First-principles data

tetragonal Fr$_{3}$KTe$_{2}$ [#115] / r2SCAN+rVV10 / distance to the next valence band: 0.05 eV
monoclinic C$_{8}$H$_{8}$Cd$_{2}$N$_{16}$ [#14] / r2SCAN+rVV10 / distance to the next valence band: 0.00 eV
triclinic C$_{15}$H$_{19}$AgBrN$_{3}$O [#2] / r2SCAN+rVV10 / distance to the next valence band: 0.59 eV
CaIrF5 [C2/c] / DFT-r2SCAN / distance to the next valence band: 0.09 eV
Sr7H12At2 [P-6] / DFT-r2SCAN / distance to the next valence band: 0.00 eV
cubic double perovskite strontium magnesium tungstate / DFT-r2SCAN / distance to the next valence band: 0.00 eV
orthorhombic LiCuThS$_{3}$ [#63] / DFT-r2SCAN / distance to the next valence band: 0.04 eV
triclinic CsKNbSeS$_{2}$ [#2] / r2SCAN+rVV10 / distance to the next valence band: 1.40 eV